DFT results

[Boltzmann equation in r²SCAN+rVV10, with Zr's mass set to 118.7] S₂Se₂SnZr (space group P3̄m1), temperature: 300, mass of: Zr, mass: 118.7: mean lattice thermal conductivity at 300 K by the Boltzmann equation in r2SCAN, with one element's mass changed = 8.25 W/(m K), lattice thermal conductivity in its best direction at 300 K by the Boltzmann equation in r2SCAN, with one element's mass changed = 11.84 W/(m K), lattice thermal conductivity in its worst direction at 300 K by the Boltzmann equation in r2SCAN, with one element's mass changed = 1.07 W/(m K), ratio of the best direction's lattice thermal conductivity to the worst's at 300 K by the Boltzmann equation in r2SCAN, with one element's mass changed = 11.03, mean lattice thermal conductivity with one isotope of each element at 300 K by the Boltzmann equation in r2SCAN, with one element's mass changed = 8.42 W/(m K), mean width of the phonons, as a share of their frequency, at 300 K by the Boltzmann equation in r2SCAN, with one element's mass changed = 2.9 %
[DFT-r2SCAN] Be₂CaPt₃ (space group P6/mmm): density = 11.89 g/cm³, cohesive energy = 5.39 eV/atom, states at Fermi level = 0.28 per eV per atom
[DFT-PBEsol] Ba2N (space group R-3m), at 0.5 GPa: density of states within about 0.2 eV of the Fermi level = 0.675 states/eV per atom, mean Fermi velocity = 2.798 10⁵ m/s, Drude plasma energy (mean over directions) = 2.299 eV, Drude plasma energy (in the basal plane) = 2.685 eV, Drude plasma energy (along c) = 1.198 eV, resistivity times mean free path, ρλ (mean over directions) = 27.69 10⁻¹⁶ Ω m²
[DFT-HSE06] α-manganese dioxide: calculated band gap = 3.05 eV [lab value: band gap 1.3 eV (α)]